Computed values

tetragonal MgCu2GeTe4 in I-42m, No. 121, (001)-plane biaxial strain: +4.5%, cell clamped out of plane by HSE06 -> calculated energy gap 0.74 eV
orthorhombic lithium aluminum hexafluoride, Be_Al center by r²SCAN with HSE06 band edges (remark: further charges may be stable) -> (1-/0) CTL above the VBM 3.98 eV, (1-/0) CTL below the CBM 6.72 eV